Simulation summary

Q: What does r²SCAN+rVV10 give for Cu3PdP4O14 (P-1)?
A: The shear modulus μ is 40 GPa and the elastic modulus is 98 GPa.

Task: estimate the DFT (r2SCAN) result for AgAsSeO6 (P312).
Answer: VB1–VB2 splitting 0.00 eV

Q: What does DFT (r2SCAN) give for AuMgAs (F-43m)?
A: The ΔEf is -0.44 eV/atom.

Task: estimate the r²SCAN+rVV10 result for P6222 NbSi2(10-10) on P4/nmm NdSF(001) (remark: this method failed a lab check: work of separation).
Answer: separation work 1.25 J m⁻²